Y4As3 (space group R-3m) was studied in r2SCAN+rVV10, where its states at the Fermi level equals 0.44 per eV per atom.